Computed values

r²SCAN+rVV10 gives orthorhombic VO<sub>2</sub>F (Pbcm) a volume of the unit cell of 223.7 Å³, a number of atoms in the cell of 16 and a volume per atom of 13.98 Å³.